{"compound": "La2Au(012) slab", "space_group": "Pnma", "method": "r²SCAN", "electron work function [eV]": 2.74}
{"compound": "WTaAs3", "space_group": "C2/m", "system": "(100) surface, 5.5 Å film", "method": "r²SCAN", "electron work function [eV]": 5.01}
{"compound": "RuAlB(131) slab", "space_group": "Cmcm", "method": "r²SCAN", "electron work function [eV]": 4.47}
{"compound": "Ti6O(010) slab", "space_group": "Cmmm", "system": "thickness t = 12.2 Å", "method": "WC", "electron work function [eV]": 2.88}
{"compound": "DyCu4Ag", "space_group": "F-43m", "system": "(110) surface, ending in DyCu2Ag over 2 Cu", "method": "r²SCAN", "electron work function [eV]": 3.35}
{"compound": "SrRhGe3(001) slab", "space_group": "I4mm", "system": "terminated by a half layer of Sr over Rh", "method": "r²SCAN", "electron work function [eV]": 2.20}
{"compound": "TiW2Mn(110) slab", "space_group": "F-43m", "system": "thickness t = 10.8 Å", "method": "optB86b-vdW", "electron work function [eV]": 4.88}
{"compound": "Au3In5Sn", "system": "(010) slab, ~14 Å thick ({110} of the parent cubic lattice), outermost In replaced by Ag", "method": "HSE06", "electron work function [eV]": 4.27}